formula & method & remark & result \\
\hline
a-ZrO$_2$ with an Ir$_3$Ru overlayer & DFT-r2SCAN & a learned potential made the glass & work function of the parted electrode 4.95 eV; unrelaxed work of separation 2.13 J/m² \\
a-Al$_2$O$_3$ with a PbSi$_3$ overlayer & DFT-r2SCAN & a learned potential made the glass & work function of the parted electrode 3.958 eV; unrelaxed work of separation 0.731 J/m² \\
a-Al$_2$O$_3$ with a Sr$_3$Si overlayer & DFT-r2SCAN & a learned potential made the glass & work function of the parted electrode 2.614 eV \\
a-HfO$_2$ with a crystalline Ti$_3$Ag overlayer, with 2 interfacial O atoms per nm² & DFT-r2SCAN & a learned potential made the glass & work function of the parted electrode 3.982 eV; unrelaxed work of separation 3.976 J/m² \\